Simulation summary

CsScTe2 (P63/mmc), gap: own, wavelength: 589, thickness: 500 by r2SCAN+rVV10 -> calculated energy of the absorption threshold above the fundamental gap 0.58 eV, calculated EP at the smallest direct gap 1.96 eV, spread in the absorption edge across light polarizations 0.29 eV, α(589 nm) 17.27 per μm, maximum theoretical power conversion efficiency (PCE) of a solar absorber layer 500 nm thick 16.6 %, index of refraction at 589 nm 3.44
LaLuCCl2 (P3m1) by r2SCAN+D4 -> calculated energy of the absorption threshold above the fundamental gap 0.01 eV